Computed values

[SevenNet-l3i5 (machine-learned potential)] NiCo2Nb3Si3 [P3m1]: conventional cell volume = 137.4 Å³, number of formula units Z = 1
[r2SCAN+rVV10] K3Pa2NpSe6 [C2/m]: unit-cell volume (Z = 2) = 702.5 Å³
[HSE12s] Sn2Zn2CaSr [P3m1] (remark: doubtful: it relaxed to a cell whose proportions differ from the given one's by over 8%): unit cell volume = 162.4 Å³, number of atoms in the cell = 6, volume per atom = 27.06 Å³
[PET-MAD-S 1.6 (machine-learned potential)] CuAu4Ba2Ge3 [P-4m2]: volume of the unit cell = 222.0 Å³, number of atoms in the cell = 10
[r²SCAN] Pd20Y3P6 [Fm-3m]: cell volume (Z = 4) = 1810 Å³
[r²SCAN] Nb4TiGe3 [I4/mcm]: unit cell volume = 524.9 Å³, number of formula units Z = 4, volume per atom = 16.40 Å³
[r²SCAN] PbCs2F2Cl4 [I4/mmm]: unit cell volume = 538.5 Å³, number of formula units Z = 2
[r2SCAN+SOC] YNi2Si2 [I4/mmm]: conventional cell volume (10 atoms) = 147.9 Å³